Calculated properties

When In on C's site in C (space group Fd-3m) is calculated with DD-RSH-CAM, the (+/0) CTL above the VBM is 0.99 eV, the (+/0) CTL below the CBM is 4.59 eV, the (0/-) CTL above the VBM is 1.83 eV and the (0/-) CTL below the CBM is 3.75 eV. We ran r2SCAN+rVV10 with HSE06 band edges on the copper self-interstitial (Cu_i) in cubic Bi4Cu3La3 (space group I-43d, #220) and found that its (+/0) CTL above the VBM is 0.53 eV and its (+/0) CTL below the CBM is 0.01 eV. We ran r2SCAN+rVV10 with HSE06 band edges on a hydrogen vacancy defect (VH) in triclinic C20H44Li2N4 (space group P-1, #2) (lattice site 2i, frac. coords [0.46, 0.12, 0.08]) (remark: further charges may be stable) and found that its (0/-) CTL above the VBM is 2.52 eV and its (0/-) CTL below the CBM is 1.82 eV. We ran r2SCAN with HSE06 band edges on fluorine replacing sulfur (FS) in tetragonal MgAg2SiS4 (space group I-4, #82) and found that its (+/-) CTL above the VBM is 2.08 eV and its (+/-) CTL below the CBM is 0.85 eV. We ran HSE06 hybrid DFT on silicon replacing nitrogen (SiN) in triclinic CuC3NH4I (space group P-1, #2) and found that its (+/0) CTL above the VBM is 0.32 eV, its (+/0) CTL below the CBM is 1.71 eV, its (0/-) CTL above the VBM is 1.08 eV and its (0/-) CTL below the CBM is 0.95 eV. We ran r2SCAN with HSE06 band edges on fluorine replacing oxygen (FO) in orthorhombic TaY3O7 (space group C222_1, #20) (crystallographic site 8c, frac. coords. [0.18, 0.37, 0.54]) and found that its (+/0) CTL above the VBM is 3.91 eV and its (+/0) CTL below the CBM is 1.23 eV. When the gallium self-interstitial (Ga_i) in orthorhombic Ga4BaO7 (space group Pmn2_1, #31) is calculated with HSE06 hybrid DFT (remark: further charges may be stable), the (3+/2+) CTL above the VBM is 2.32 eV, the (3+/2+) CTL below the CBM is 2.26 eV, the (2+/+) CTL above the VBM is 2.86 eV, the (2+/+) CTL below the CBM is 1.72 eV, the (+/0) CTL above the VBM is 4.55 eV and the (+/0) CTL below the CBM is 0.03 eV. We ran r2SCAN with HSE06 band edges on dysprosium replacing barium (DyBa) in trigonal SnGaBaH (space group P3m1, #156) (remark: 4f levels left out) and found that its (+/0) CTL above the VBM is 0.82 eV and its (+/0) CTL below the CBM is 0.00 eV. We ran DD-RSH-CAM on a copper vacancy defect (VCu) in monoclinic Ga2Cu2TeS3 (space group C2, #5) and found that its (0/-) CTL above the VBM is 0.05 eV and its (0/-) CTL below the CBM is 2.18 eV. We ran HSE06 hybrid DFT on fluorine replacing oxygen (FO) in orthorhombic PdZnSr2O5 (space group Cmc2_1, #36) (Wyckoff site 4a, x = 0, y = 0.36, z = 0.68) and found that its (+/0) CTL above the VBM is 1.14 eV and its (+/0) CTL below the CBM is 0.77 eV. We ran HSE06 hybrid DFT on a nitrogen vacancy defect (VN) in monoclinic ordered Ga0.125Al0.875N (space group Cm, #8) (4b site (0.15, 0.25, 0.17)) (remark: further charges may be stable) and found that its (3+/+) CTL above the VBM is 0.75 eV, its (3+/+) CTL below the CBM is 4.48 eV, its (+/0) CTL above the VBM is 4.01 eV, its (+/0) CTL below the CBM is 1.22 eV, its (0/-) CTL above the VBM is 4.45 eV and its (0/-) CTL below the CBM is 0.77 eV. We ran r2SCAN meta-GGA on a defect pair of aluminum replacing boron and carbon replacing boron (AlB–CB) in h-boron nitride and found that its (+/0) CTL above the VBM is 3.30 eV and its (0/-) CTL above the VBM is 4.20 eV.